BaSr2Te3 (P-3m1) by r2SCAN+rVV10 -> absolute value of eQV_zz/h at the strontium nucleus 2.61 MHz, highest zero-field quadrupole resonance frequency of the Sr nuclei 0.435 MHz
C<sub>6</sub>H<sub>6</sub>CeNO<sub>8</sub>S (P-1) by r2SCAN+rVV10 -> absolute value of eQV_zz/h at the sulfur nucleus 3.23 MHz, highest zero-field quadrupole resonance frequency of the S nuclei 1.79 MHz
AgRhMo2O8 (P-3m1) by r2SCAN -> absolute value of eQV_zz/h at the molybdenum nucleus 0.648 MHz, highest zero-field quadrupole resonance frequency of the Mo nuclei 0.194 MHz
K2Hf2S5 (C2/c) by r2SCAN+rVV10 -> absolute value of eQV_zz/h at the hafnium nucleus 1404 MHz, highest zero-field quadrupole resonance frequency of the Hf nuclei 297 MHz
triclinic C13H8BrClFNO (P-1) by r2SCAN+rVV10 -> absolute value of eQV_zz/h at the nitrogen nucleus 3.85 MHz, highest zero-field quadrupole resonance frequency of the N nuclei 2.91 MHz, principal component of the electric field gradient at the bromine site 76.4 ×10²¹ V/m², Br-site field-gradient asymmetry parameter 0.16, absolute value of eQV_zz/h at the bromine nucleus 571 MHz, highest zero-field quadrupole resonance frequency of the Br nuclei 287 MHz
NaSF5 (Pnma) by r2SCAN -> absolute value of eQV_zz/h at the sulfur nucleus 23.9 MHz, highest zero-field quadrupole resonance frequency of the S nuclei 11.9 MHz
Ga<sub>4</sub>Ge<sub>2</sub>LaRh (P4/mmm) by r2SCAN -> absolute value of eQV_zz/h at the germanium nucleus 3.57 MHz, highest zero-field quadrupole resonance frequency of the Ge nuclei 0.594 MHz
GeNa<sub>4</sub>S<sub>4</sub> (P-42<sub>1</sub>c) by r2SCAN -> absolute value of eQV_zz/h at the germanium nucleus 4.96 MHz, highest zero-field quadrupole resonance frequency of the Ge nuclei 0.827 MHz, principal component of the electric field gradient at the sulfur site 14.9 ×10²¹ V/m², S-site field-gradient asymmetry parameter 0.15, absolute value of eQV_zz/h at the sulfur nucleus 25.1 MHz, highest zero-field quadrupole resonance frequency of the S nuclei 12.6 MHz
Ag<sub>2</sub>CaPd (Cmcm) by r2SCAN -> absolute value of eQV_zz/h at the palladium nucleus 118 MHz, highest zero-field quadrupole resonance frequency of the Pd nuclei 34.9 MHz, principal component of the electric field gradient at the silver site 1.88 ×10²¹ V/m², Ag-site field-gradient asymmetry parameter 0.95
La2Cu7Al (P-4m2) by r2SCAN -> absolute value of eQV_zz/h at the aluminum nucleus 4.04 MHz, highest zero-field quadrupole resonance frequency of the Al nuclei 1.21 MHz
Cu<sub>2</sub>GeMgTe<sub>4</sub> (I-42m) by r2SCAN+rVV10 -> absolute value of eQV_zz/h at the magnesium nucleus 1.71 MHz, highest zero-field quadrupole resonance frequency of the Mg nuclei 0.512 MHz, principal component of the electric field gradient at the germanium site 0.118 ×10²¹ V/m², Ge-site field-gradient asymmetry parameter 0.00, absolute value of eQV_zz/h at the germanium nucleus 0.560 MHz, highest zero-field quadrupole resonance frequency of the Ge nuclei 0.093 MHz
CaDyF<sub>6</sub>Na (P3) by r2SCAN -> absolute value of eQV_zz/h at the calcium nucleus 0.372 MHz, highest zero-field quadrupole resonance frequency of the Ca nuclei 0.080 MHz
AgAsCsRb (P2<sub>1</sub>/m) by r2SCAN+rVV10 -> absolute value of eQV_zz/h at the arsenic nucleus 54.1 MHz, highest zero-field quadrupole resonance frequency of the As nuclei 28.9 MHz
Ga2GeSb (I-42d) by r2SCAN+rVV10 -> absolute value of eQV_zz/h at the germanium nucleus 3.07 MHz, highest zero-field quadrupole resonance frequency of the Ge nuclei 0.512 MHz, principal component of the electric field gradient at the antimony site 0.14 ×10²¹ V/m², Sb-site field-gradient asymmetry parameter 0.00, absolute value of eQV_zz/h at the antimony nucleus 1.86 MHz, highest zero-field quadrupole resonance frequency of the Sb nuclei 0.559 MHz
MgPd<sub>6</sub>Sb (P4/mmm) by r2SCAN -> absolute value of eQV_zz/h at the antimony nucleus 9.20 MHz, highest zero-field quadrupole resonance frequency of the Sb nuclei 2.76 MHz
CdF<sub>6</sub>ScTl (Imma) by r2SCAN -> absolute value of eQV_zz/h at the scandium nucleus 8.75 MHz, highest zero-field quadrupole resonance frequency of the Sc nuclei 1.73 MHz
RbLi6SbO6 (R-3m) by r2SCAN -> absolute value of eQV_zz/h at the lithium nucleus 0.214 MHz, highest zero-field quadrupole resonance frequency of the Li nuclei 0.108 MHz, principal component of the electric field gradient at the antimony site 3.04 ×10²¹ V/m², Sb-site field-gradient asymmetry parameter 0.00, absolute value of eQV_zz/h at the antimony nucleus 39.9 MHz, highest zero-field quadrupole resonance frequency of the Sb nuclei 12.0 MHz
CrMnTiV (P4mm) by r2SCAN -> absolute value of eQV_zz/h at the vanadium nucleus 0.135 MHz, highest zero-field quadrupole resonance frequency of the V nuclei 0.029 MHz, principal component of the electric field gradient at the chromium site 2.19 ×10²¹ V/m², Cr-site field-gradient asymmetry parameter 0.00, absolute value of eQV_zz/h at the chromium nucleus 7.94 MHz, highest zero-field quadrupole resonance frequency of the Cr nuclei 3.97 MHz
Ca3HfTa3N8 (R-3m) by r2SCAN -> absolute value of eQV_zz/h at the hafnium nucleus 606 MHz, highest zero-field quadrupole resonance frequency of the Hf nuclei 130 MHz, principal component of the electric field gradient at the tantalum site 15.4 ×10²¹ V/m², Ta-site field-gradient asymmetry parameter 0.26, absolute value of eQV_zz/h at the tantalum nucleus 1177 MHz, highest zero-field quadrupole resonance frequency of the Ta nuclei 250 MHz
Br<sub>6</sub>K<sub>2</sub>MgSr (P2<sub>1</sub>/c) by r2SCAN+rVV10 -> absolute value of eQV_zz/h at the strontium nucleus 5.40 MHz, highest zero-field quadrupole resonance frequency of the Sr nuclei 0.890 MHz, principal component of the electric field gradient at the magnesium site 0.198 ×10²¹ V/m², Mg-site field-gradient asymmetry parameter 0.31, absolute value of eQV_zz/h at the magnesium nucleus 0.953 MHz, highest zero-field quadrupole resonance frequency of the Mg nuclei 0.281 MHz
In<sub>6</sub>Mg<sub>12</sub>Ru (R-3) by r2SCAN -> absolute value of eQV_zz/h at the indium nucleus 138 MHz, highest zero-field quadrupole resonance frequency of the In nuclei 21.3 MHz
Hf2Bi (I4/mmm) by r2SCAN -> absolute value of eQV_zz/h at the bismuth nucleus 247 MHz, highest zero-field quadrupole resonance frequency of the Bi nuclei 41.2 MHz
GaNb<sub>4</sub>Si (P4/mcc) by r2SCAN -> absolute value of eQV_zz/h at the gallium nucleus 26.9 MHz, highest zero-field quadrupole resonance frequency of the Ga nuclei 13.5 MHz, principal component of the electric field gradient at the silicon site 4.44 ×10²¹ V/m², Si-site field-gradient asymmetry parameter 0.00
CCrGaMn<sub>2</sub> (P4/mmm) by r2SCAN -> absolute value of eQV_zz/h at the manganese nucleus 85.8 MHz, highest zero-field quadrupole resonance frequency of the Mn nuclei 25.5 MHz, principal component of the electric field gradient at the gallium site -2.71 ×10²¹ V/m², Ga-site field-gradient asymmetry parameter 0.26, absolute value of eQV_zz/h at the gallium nucleus 11.2 MHz, highest zero-field quadrupole resonance frequency of the Ga nuclei 5.66 MHz